First-principles data

r²SCAN+rVV10 run on Tl₂CrUSe₄ in P2/m finished: Cr atomic magnetic moment μ(Cr) = 3.35 μB, U atomic magnetic moment μ(U) = 2.28 μB
r²SCAN+rVV10 run on amorphous germanium-antimony-selenium (18 at.% Ge, 6 at.% Sb and 76 at.% Se) (remark: a learned potential made the glass) finished: electronic contribution to the dielectric constant = 7.09, total static dielectric constant = 10.3
r2SCAN meta-GGA run on Ca₃AgAl₈ in R3m finished: formation energy = -0.2 eV atom⁻¹
r2SCAN meta-GGA run on Ti₃Mn₄Ga in P4/mmm finished: Ti 3d orbital occupancy per atom = 2.9, DOS-weighted average of E − EF over occupied Ti 3d states = -1.61 eV, Mn 3d orbital occupancy per atom = 5.8, DOS-weighted average of E − EF over occupied Mn 3d states = -2.36 eV, Ga 4s orbital occupancy per atom = 1.3, DOS-weighted average of E − EF over occupied Ga 4s states = -7.23 eV
r2SCAN meta-GGA run on SrLa₄Au₅ in P4/mmm finished: calculated E_gap with SO coupling = 0.00 eV
r2SCAN meta-GGA run on Cd₄ZnS₅ in R3m (remark: signs depend on the cell's orientation) finished: electrooptic constant r33 = -3.69 pm/V, electrooptic constant r22 = 2.51 pm/V, electrooptic constant r51 = 1.70 pm/V, electrooptic constant r13 = 1.51 pm/V
r2SCAN meta-GGA run on Hf₂ZrB₆ in P6/mmm finished: resistivity × MFP, worst axis = 24.9 ×10⁻¹⁶ Ω m²
r2SCAN meta-GGA run on Y₂Pt₄Ge₃Si in P4̄m2 finished: electronic DOS at the Fermi energy = 0.46 per eV per atom
r2SCAN meta-GGA run on Mn3Al2Ge in Cmmm finished: shear modulus of elasticity = 78.3 GPa, modulus of elasticity = 188 GPa, Poisson's coefficient ν = 0.20, ρ = 5.81 g/cc, K = 103 GPa, universal anisotropy = 0.28
HSE06 hybrid DFT run on 4H-silicon carbide in P6₃mc, silicon–silicon complex (Si_C–Si_C) finished: (2+/+) double donor level above the valence band = 0.72 eV, (2+/+) double donor level below the conduction band = 2.42 eV, (+/0) donor level above the valence band = 1.11 eV, (+/0) donor level below the conduction band = 2.03 eV
r²SCAN, from the optical spectrum run on Zr8C3N4 in C2/m finished: Drude plasma energy ħω_p = 3.65 eV
DFT (PBEsol) run on Na₈Ba₃SrMg₄(PO₄)₈ in P3̄ finished: atomic volume = 12 Å^3/atom
r2SCAN meta-GGA run on Pt₃AlO₂ in P3m1 finished: atomic volume = 12 Å^3/atom
r2SCAN meta-GGA run on barium orthotellurate (Ba₃TeO₆) in P2₁/c (remark: without LO-TO splitting) finished: highest Γ-point phonon frequency = 695 cm^-1
r²SCAN+rVV10 run on thorium sesquiselenide (Th₂Se₃) in Pnma finished: degree of current spin polarization (negative when minority-spin dominated) = -15 %, root mean square Fermi velocity = 2.38 10⁵ m/s, smallest principal value of the plasma frequency tensor = 1.29 eV, resistivity–mean free path product = 48.7 10⁻¹⁶ Ω m², resistivity–mean free path product along the most favorable axis = 34.3 10⁻¹⁶ Ω m², worst-axis ρλ product = 65.8 10⁻¹⁶ Ω m²
r2SCAN meta-GGA run on Ba₂EuMoO₆ in Fm3̄m finished: NN Mo–O separation = 1.94 angstrom, NN Eu–O separation = 2.32 angstrom, NN Ba–O separation = 3.02 angstrom